r²SCAN with spin–orbit coupling run on Mo₂Se₃S in No. 187 (remark: The undoped crystal's own electrons and holes change the coefficient by 10 μV/K or more up to 10¹⁹ per cm³ at 600 K and up to 10¹⁹ at 900 K, and the second set's often at heavier doping and lower temperature too. Those values, of which some even have their sign reversed, hang on the gap, and on giving electrons and holes the same relaxation time. r2SCAN usually makes a gap too narrow) finished: undoped Seebeck coefficient α at room temperature (scattering rate ∝ DOS) = -195 uV/K, undoped Seebeck coefficient α at 600 K (scattering rate ∝ DOS) = -187 uV/K, undoped Seebeck coefficient α at 900 K (scattering rate ∝ DOS) = -173 uV/K